Calculated properties

According to DFT (r2SCAN), CuY2Ge4O12 (P-1, No. 2) has a phonon contribution to the entropy (T = 50 K) of 25 J/(mol K), a phonon contribution to the entropy (T = 100 K) of 95 J/(mol K), a phonon contribution to the entropy (T = 200 K) of 243 J/(mol K), a phonon contribution to the entropy (T = 298 K) of 369 J/(mol K), a phonon contribution to the entropy (T = 600 K) of 646 J/(mol K) and a phonon contribution to the entropy (T = 1000 K) of 872 J/(mol K).
According to DFT (r2SCAN), Fe2CoGe (F-43m) has a phonon contribution to the entropy (T = 50 K) of 5.2 J/(mol K), a phonon contribution to the entropy (T = 100 K) of 27.2 J/(mol K), a phonon contribution to the entropy (T = 200 K) of 74.4 J/(mol K), a phonon contribution to the entropy (T = 298 K) of 109.2 J/(mol K), a phonon contribution to the entropy (T = 600 K) of 175.6 J/(mol K) and a phonon contribution to the entropy (T = 1000 K) of 226.0 J/(mol K).
According to r2SCAN+rVV10, C8H8CoN4O2S2 (P2_1/c, No. 14) has a phonon contribution to the entropy (T = 50 K) of 35 J/(mol K), a phonon contribution to the entropy (T = 100 K) of 105 J/(mol K), a phonon contribution to the entropy (T = 200 K) of 230 J/(mol K), a phonon contribution to the entropy (T = 298 K) of 335 J/(mol K), a phonon contribution to the entropy (T = 600 K) of 585 J/(mol K) and a phonon contribution to the entropy (T = 1000 K) of 825 J/(mol K).
At the DFT (r2SCAN) level, CaBaF2 (R-3m, No. 166) shows a phonon contribution to the entropy (T = 50 K) of 16.0 J/(mol K), a phonon contribution to the entropy (T = 100 K) of 48.0 J/(mol K), a phonon contribution to the entropy (T = 200 K) of 100.8 J/(mol K), a phonon contribution to the entropy (T = 298 K) of 136.8 J/(mol K), a phonon contribution to the entropy (T = 600 K) of 204.0 J/(mol K) and a phonon contribution to the entropy (T = 1000 K) of 254.4 J/(mol K).
According to DFT (r2SCAN), IrAlLaO6 (P-31c, No. 163) has a phonon contribution to the entropy (T = 50 K) of 14.4 J/(mol K), a phonon contribution to the entropy (T = 100 K) of 45.9 J/(mol K), a phonon contribution to the entropy (T = 200 K) of 111.6 J/(mol K), a phonon contribution to the entropy (T = 298 K) of 170.1 J/(mol K), a phonon contribution to the entropy (T = 600 K) of 302.4 J/(mol K) and a phonon contribution to the entropy (T = 1000 K) of 411.3 J/(mol K).
At the DFT (r2SCAN) level, Re2La3O10 (C2/m, No. 12) shows a phonon contribution to the entropy (T = 50 K) of 30 J/(mol K), a phonon contribution to the entropy (T = 100 K) of 94 J/(mol K), a phonon contribution to the entropy (T = 200 K) of 220 J/(mol K), a phonon contribution to the entropy (T = 298 K) of 327 J/(mol K), a phonon contribution to the entropy (T = 600 K) of 554 J/(mol K) and a phonon contribution to the entropy (T = 1000 K) of 736 J/(mol K).
According to DFT (r2SCAN), PtCaSb (Pnma, No. 62) has a phonon contribution to the entropy (T = 50 K) of 16.8 J/(mol K), a phonon contribution to the entropy (T = 100 K) of 47.1 J/(mol K), a phonon contribution to the entropy (T = 200 K) of 91.2 J/(mol K), a phonon contribution to the entropy (T = 298 K) of 119.4 J/(mol K), a phonon contribution to the entropy (T = 600 K) of 170.7 J/(mol K) and a phonon contribution to the entropy (T = 1000 K) of 208.8 J/(mol K).
At the DFT (r2SCAN) level, Mg5BaSi3 (Cmcm, No. 63) shows a phonon contribution to the entropy (T = 50 K) of 25.2 J/(mol K), a phonon contribution to the entropy (T = 100 K) of 81.9 J/(mol K), a phonon contribution to the entropy (T = 200 K) of 189.0 J/(mol K), a phonon contribution to the entropy (T = 298 K) of 267.3 J/(mol K), a phonon contribution to the entropy (T = 600 K) of 416.7 J/(mol K) and a phonon contribution to the entropy (T = 1000 K) of 530.1 J/(mol K).
At the DFT (r2SCAN) level, W2ErLiO8 (P2/c, No. 13) shows a phonon contribution to the entropy (T = 50 K) of 23 J/(mol K), a phonon contribution to the entropy (T = 100 K) of 68 J/(mol K), a phonon contribution to the entropy (T = 200 K) of 162 J/(mol K), a phonon contribution to the entropy (T = 298 K) of 241 J/(mol K), a phonon contribution to the entropy (T = 600 K) of 416 J/(mol K) and a phonon contribution to the entropy (T = 1000 K) of 560 J/(mol K).
According to DFT (r2SCAN), ThH2S3O12 (P-1, No. 2) has a phonon contribution to the entropy (T = 50 K) of 31 J/(mol K), a phonon contribution to the entropy (T = 100 K) of 94 J/(mol K), a phonon contribution to the entropy (T = 200 K) of 209 J/(mol K), a phonon contribution to the entropy (T = 298 K) of 302 J/(mol K), a phonon contribution to the entropy (T = 600 K) of 524 J/(mol K) and a phonon contribution to the entropy (T = 1000 K) of 720 J/(mol K).
According to r2SCAN+U+rVV10, KMgMnCl6 (C2/c) has a phonon contribution to the entropy (T = 50 K) of 44.1 J/(mol K), a phonon contribution to the entropy (T = 100 K) of 117.0 J/(mol K), a phonon contribution to the entropy (T = 200 K) of 234.9 J/(mol K), a phonon contribution to the entropy (T = 298 K) of 315.9 J/(mol K), a phonon contribution to the entropy (T = 600 K) of 466.2 J/(mol K) and a phonon contribution to the entropy (T = 1000 K) of 579.6 J/(mol K).
At the r2SCAN+rVV10 level, tetragonal SnBaF4 shows a phonon contribution to the entropy (T = 50 K) of 24.6 J/(mol K), a phonon contribution to the entropy (T = 100 K) of 68.4 J/(mol K), a phonon contribution to the entropy (T = 200 K) of 141.6 J/(mol K), a phonon contribution to the entropy (T = 298 K) of 193.8 J/(mol K), a phonon contribution to the entropy (T = 600 K) of 293.4 J/(mol K) and a phonon contribution to the entropy (T = 1000 K) of 369.0 J/(mol K).